First-principles data

At the r2SCAN+U level, tetragonal BaFeF6 (I4/mmm) shows an electrons per atom (filled shells, Ba 5p) of 5.9, a band centre from the valence band top (filled shells, Ba 5p) of -9.78 eV, an electrons per atom (filled shells, Fe 3d) of 5.4, a band centre from the valence band top (filled shells, Fe 3d) of -6.00 eV, an electrons per atom (filled shells, F 2p) of 5.7 and a band centre from the valence band top (filled shells, F 2p) of -2.63 eV.